First-principles data

HfWSi (space group Pnma)
functional: PET-OMAD-S (machine-learned potential)
enthalpy of formation: -0.66 eV/atom

SrFe2F6 (space group C2/m)
functional: r2SCAN+U
enthalpy of formation: -3.07 eV/atom

In₃RuSc₃Si₂ (space group P6̄2m, no. 189)
functional: DFT-r2SCAN
enthalpy of formation: -0.54 eV/atom

Li₃Zn (space group P6̄m2, no. 187)
functional: DFT-r2SCAN
enthalpy of formation: -0.02 eV/atom